Computed values

With r²SCAN+rVV10, we obtain for monoclinic PaAcCs2S4 [P2/m] a V/N of 32.0 Å³ per atom.
Calculations on triclinic C12H16AuNS [P-1] with r²SCAN+rVV10 yield a C45 of -1.6 GPa, a C46 of -0.8 GPa and a C56 of 0.0 GPa.